DFT results

AgVP₂Se₆ [P1, No. 1]
functional: r²SCAN+rVV10
total spin moment: 2.0 μB per formula unit

CaAg₂V₂O₇ [I4/mmm, No. 139]
functional: DFT-r2SCAN
total spin moment: 0.00 μB per formula unit

Ni2VGa [Fm-3m]
functional: r²SCAN0
total spin moment: 4.0 μB per formula unit

ThCr2Si2-type SrPd₂Sb₂
functional: r²SCAN+rVV10
total spin moment: 0.00 μB per formula unit